compound  symmetry  theory  result
TaSn3S2Se6  P2/m  r2SCAN+D3(BJ)  unit cell volume (12 atoms) 300.0 Å³
NaCl (sodium chloride)  Cmcm  r2SCAN+rVV10  volume of the conventional unit cell 175.8 Å³; number of formula units Z 4; volume per atom 21.98 Å³
Mg2La2Ag2Si3Ge  C2  r2SCAN  cell volume 413.5 Å³; number of atoms in the cell 20; volume per atom 20.68 Å³
(NO)(PF6)  Pc  r2SCAN+rVV10  unit cell volume (Z = 2) 207.4 Å³
Cd2SeTe  I-42d  r2SCAN+SOC  cell volume 510.2 Å³; number of formula units Z 4
Mg2Ni3Zn  R-3m  r2SCAN  cell volume V (hexagonal axes, 18 atoms) 242.1 Å³
CdZnSSe  P3m1  MACE-MPA-0 (machine-learned potential)  volume of the conventional unit cell 99.48 Å³; number of formula units Z 1
HgZnSe2  R3m  LDA  unit-cell volume (hexagonal axes) 297.6 Å³; number of formula units Z 3
Zn4S2SeTe  Aem2  Stillinger-Weber (force field)  unit cell volume (32 atoms) 731.9 Å³; volume per atom 22.87 Å³
VFe2Zn  P4/mmm  r2SCAN  cell volume V 49.92 Å³; number of atoms in the cell 4
CoAgCu  P3m1  MACE-MPA-0 (machine-learned potential)  volume of the unit cell (Z = 1) 41.48 Å³
K3BiAs6Se12  P-3  PET-OMat-S (machine-learned potential)  volume of the unit cell (Z = 1) 692.1 Å³